Simulation summary

compound, space group, functional, result
quartz (SiO2), "P3221, no. 154", rigid-ion Morse (force field), cell volume (Z = 3) 114.1 Å³
Mg10Al3Tl, "Cm, no. 8", r2SCAN, conventional cell volume 601.7 Å³; number of formula units Z 2
ZnSnO3, "R32, no. 155", r²SCAN+D3(BJ), conventional cell volume (hexagonal axes) 339.9 Å³; number of formula units Z 6; volume per atom 11.33 Å³
Zr5CuBi3, "P63/mcm, no. 193", r2SCAN, conventional cell volume (Z = 2) 394.4 Å³
MgZn2Te3, I-4m2, r²SCAN+D4, volume of the conventional unit cell (12 atoms) 358.7 Å³
NdTe2, "P4/nmm, no. 129", PBE, conventional cell volume (6 atoms) 186.9 Å³
LiEuP, "P63/mmc, no. 194", r2SCAN, conventional cell volume 123.7 Å³; number of atoms in the cell 6; volume per atom 20.61 Å³
Na5AsO4Te, P4/nmm, r2SCAN, unit cell volume 439.9 Å³; number of formula units Z 2
HgZnTe2, "R3m, no. 160", r2SCAN, conventional cell volume (hexagonal axes) 382.9 Å³; number of formula units Z 3
CrNi4Cu2Al, "I4/mmm, no. 139", PBE, unit-cell volume (Z = 2) 186.4 Å³; volume per atom 11.65 Å³
CaCuTeF, P4/nmm, HSE06, cell volume V 153.1 Å³; number of formula units Z 2
InAuPdSn, P3m1, PBE, unit cell volume 87.55 Å³; number of atoms in the cell 4
Ba2ZnS3, "Pnma, no. 62", r2SCAN, unit cell volume (24 atoms) 645.6 Å³; volume per atom 26.90 Å³
rock-salt PaP, -, r2SCAN, conventional cell volume 177.2 Å³; number of formula units Z 4
Ca3CS, "Pm-3m, no. 221", LDA, unit cell volume 109.1 Å³; number of formula units Z 1
ZnBiI, "Cmcm, no. 63", r²SCAN+D3(BJ), conventional cell volume (12 atoms) 429.3 Å³
Ta7W, "Cmmm, no. 65", PBEsol, volume of the conventional unit cell 278.1 Å³; number of formula units Z 2
CSe2, "Pbcn, no. 60", rVV10, unit cell volume 342.5 Å³; number of atoms in the cell 12
Bi3SbTe6, "Pm, no. 6", PET-OMat-S+D3(BJ) (machine-learned potential), unit cell volume (Z = 1) 333.8 Å³; volume per atom 33.38 Å³
CsLiSnSe2, "C2/m, no. 12", r²SCAN+rVV10, volume of the unit cell 661.4 Å³; number of atoms in the cell 20
Mg3Sb, "Pm-3m, no. 221", PET-OMAD-S (machine-learned potential), unit cell volume 89.68 Å³; number of atoms in the cell 4; volume per atom 22.42 Å³
Zn2SeO, "P-4m2, no. 115", PBE, volume of the unit cell (Z = 1) 68.78 Å³; volume per atom 17.19 Å³
Cs2NiF5, P4/mmm, r2SCAN, volume of the unit cell 166.8 Å³; number of formula units Z 1
MoVN2, P-6m2, r2SCAN, unit cell volume (Z = 1) 37.04 Å³
Hg2GeTe4, "I-42m, no. 121", r²SCAN+rVV10, unit-cell volume (14 atoms) 476.1 Å³
BaVS3, Pm-3m, PBEsol, volume of the unit cell 101.9 Å³; number of formula units Z 1
Ca2YbAsCl3, P4/mmm, r²SCAN+rVV10, volume of the unit cell (7 atoms) 184.2 Å³
V4N, Pm-3m, PBEsol, unit cell volume 59.16 Å³; number of formula units Z 1; volume per atom 11.83 Å³
RuCoNi, "P3m1, no. 156", PBE, volume of the unit cell (3 atoms) 36.20 Å³
TaCoSi, "F-43m, no. 216", MS2, volume of the unit cell (12 atoms) 173.7 Å³
IrTe6Cl3, "R-3c, no. 167", r²SCAN+rVV10, conventional cell volume (hexagonal axes) 1749 Å³; number of atoms in the cell 60
InBN2, "P3m1, no. 156", rev-vdW-DF2, unit cell volume 79.85 Å³; number of atoms in the cell 8